Task: estimate the r²SCAN, for its lowest face result for monoclinic Ba2KMo2O12Re (C2/c, No. 15).
Answer: surface energy 0.21 J m-2 and surface ionisation potential (IP) of the facet 7.20 eV

Task: estimate the r²SCAN+rVV10, for its lowest face result for tetragonal Cd3HgTe4 (P-4m2, No. 115).
Answer: surface energy 0.23 J m-2 and surface ionisation potential (IP) of the facet 5.64 eV